DFT results

Formula; Symmetry; System; Functional; Remark; Result
LiAg3Hg2Ge2Te8; P-4; -; r2SCAN+rVV10; -; total magnetic moment per atom 0.0 μB per atom
P4/nmm WO3(001) on P21/m HfS3(001); -; -; r2SCAN+rVV10 with HSE06 band edges; -; "hole barrier from WO3 into HfS3 -1.91 eV; electron barrier from HfS3 into WO3 -2.18 eV"
BiCuO2; R-3m; -; r2SCAN; -; "in-plane (ab) hole effective mass 2.4 m_0; m*h,∥c 0.78 m_0"
C14H22Cd2N6O12; P-1; -; r2SCAN+rVV10; -; "hole effective mass at 8° from [110] 12 m_0; hole effective mass at 7° from [1−10] 18 m_0"
C9H13F6N2O2PRu; P1; -; r2SCAN+rVV10; -; "energy above the hull (EAH) 150 meV atom⁻¹; E_coh 4.67 eV atom⁻¹; D_calc 2.24 g cm⁻³"
4H-SiC; P63mc; Sc on Si's site next to a vacancy of C; HSE06; shallow levels aren't counted; "highest thermodynamically stable charge state 1 e; most negative stable charge state -2 e"
ScCoC2; P4/nmm; -; r2SCAN; -; "second-order elastic constant C11 358 GPa; second-order elastic constant C12 157 GPa; second-order elastic constant C13 120 GPa; second-order elastic constant C33 439 GPa; second-order elastic constant C44 82.1 GPa; second-order elastic constant C66 189 GPa"
La2FeCoSi2; P-4m2; -; r2SCAN; -; "average on-site plus induced spin moment μs per Fe 0.90 Bohr magnetons; average on-site plus induced spin moment μs per Co 0.61 Bohr magnetons"
LiTa3O8; P2_1/c; -; r2SCAN; -; phonon thermal conductivity κph in the direction where it is highest, from the Boltzmann equation with r2SCAN at 300 K 3.97 W/(m K)
Fr2HfS3; Cmcm; -; r2SCAN+rVV10 shifted to the HSE06 gap; -; "refractive index for 589 nm light polarised parallel to the a-axis 2.14; refractive index for 589 nm light polarised parallel to the b-axis 2.17; n (E ∥ c, λ = 589 nm) 2.31"
K3AcU2O9; P-3m1; -; HSE06; -; "computed smallest direct band-gap energy Eg,dir 3.74 eV; computed band gap in the presence of spin-orbit coupling 3.02 eV; computed direct band gap with SOC 3.03 eV"
Y6Ag2Zn; Immm; -; r2SCAN; -; "Ag–Ag nearest-neighbor distance 2.69 angstrom; Y–Ag nearest-neighbor distance 2.93 angstrom; Y–Zn nearest-neighbor distance 3.11 angstrom"